SrPtIn2 (space group No. 63)
functional: r2SCAN
⟨q_Bader⟩(Sr): 1.37 e
⟨q_Bader⟩(Pt): -1.52 e
⟨q_Bader⟩(In): 0.07 e

NbPdAl (space group No. 107)
functional: r2SCAN
⟨q_Bader⟩(Nb): 0.37 e
⟨q_Bader⟩(Pd): -1.47 e
⟨q_Bader⟩(Al): 1.10 e

BaCuCmTe3 (space group No. 63)
functional: r²SCAN+rVV10
⟨q_Bader⟩(Ba): 1.41 e
⟨q_Bader⟩(Cu): 0.16 e
mean net atomic charge of curium from Bader analysis: 1.62 e
⟨q_Bader⟩(Te): -1.07 e

Ti3Ni2IrAl3 (space group No. 189)
functional: r2SCAN
⟨q_Bader⟩(Ti): 1.29 e
⟨q_Bader⟩(Ni): -2.13 e
⟨q_Bader⟩(Ir): -3.60 e
⟨q_Bader⟩(Al): 1.33 e

ScHf3Si4 (space group Pm)
functional: r2SCAN
⟨q_Bader⟩(Sc): 1.46 e
⟨q_Bader⟩(Hf): 1.35 e
⟨q_Bader⟩(Si): -1.37 e

HfZr4Zn3 (space group No. 123)
functional: r2SCAN
⟨q_Bader⟩(Hf): 0.02 e
⟨q_Bader⟩(Zr): 0.83 e
⟨q_Bader⟩(Zn): -1.12 e

CaLa8Co4 (space group C2/m)
functional: r2SCAN
⟨q_Bader⟩(Ca): 0.04 e
⟨q_Bader⟩(La): 0.79 e
⟨q_Bader⟩(Co): -1.59 e

Ce8MnS17 (space group No. 12)
functional: r2SCAN
⟨q_Bader⟩(Ce): 1.97 e
⟨q_Bader⟩(Mn): 1.35 e
⟨q_Bader⟩(S): -1.01 e

RbIF4 (space group C2/c)
functional: r2SCAN
⟨q_Bader⟩(Rb): 0.93 e
⟨q_Bader⟩(I): 1.89 e
⟨q_Bader⟩(F): -0.70 e

CdS2O6F2 (space group No. 147)
functional: r²SCAN+rVV10
⟨q_Bader⟩(Cd): 1.52 e
⟨q_Bader⟩(S): 4.10 e
⟨q_Bader⟩(O): -1.38 e
⟨q_Bader⟩(F): -0.72 e

Sc4Zn3Sn (space group R-3m)
functional: r2SCAN
⟨q_Bader⟩(Sc): 1.40 e
⟨q_Bader⟩(Zn): -1.28 e
⟨q_Bader⟩(Sn): -1.77 e

Mn2AlB2 (space group No. 127)
functional: r2SCAN
⟨q_Bader⟩(Mn): 0.07 e
⟨q_Bader⟩(Al): 2.21 e
⟨q_Bader⟩(B): -1.18 e

Ba2CdNpS5 (space group No. 36)
functional: r²SCAN+rVV10
⟨q_Bader⟩(Ba): 1.49 e
⟨q_Bader⟩(Cd): 0.86 e
⟨q_Bader⟩(Np): 2.03 e
⟨q_Bader⟩(S): -1.17 e

SrAl2GeO6 (space group No. 15)
functional: r2SCAN
⟨q_Bader⟩(Sr): 1.67 e
⟨q_Bader⟩(Al): 2.57 e
⟨q_Bader⟩(Ge): 2.48 e
⟨q_Bader⟩(O): -1.55 e

Nb2B3 (space group No. 63)
functional: r2SCAN
⟨q_Bader⟩(Nb): 1.26 e
⟨q_Bader⟩(B): -0.84 e

RbNa2PuF6 (space group No. 146)
functional: r²SCAN+U
⟨q_Bader⟩(Rb): 0.90 e
⟨q_Bader⟩(Na): 0.90 e
⟨q_Bader⟩(Pu): 2.28 e
⟨q_Bader⟩(F): -0.83 e